Calculated properties

Q: What does Boltzmann equation in r2SCAN+U give for Li4Mn3O8 [R-3m, no. 166]?
A: The proportion of κ_lat due to intermode phonon tunnelling at 300 K (Boltzmann transport, r²SCAN+U) is 4.59 % and the mean relative phonon linewidth at 300 K (BTE, r2SCAN+U) is 2.42 %.

Q: What does Boltzmann equation in r2SCAN+U give for NaFePtO4 [Pmc21]?
A: The proportion of κ_lat due to intermode phonon tunnelling at 300 K (Boltzmann transport, r²SCAN+U) is 2.95 % and the r2SCAN+U average phonon linewidth-to-frequency ratio at 300 K is 1.3 %.